First-principles data

With r²SCAN, we obtain for intermetallic Hf5MoRu4 (P4/mmm, no. 123) an interband contribution to ε2 at 3 eV of 17 and an interband contribution to ε2 at 5 eV of 13.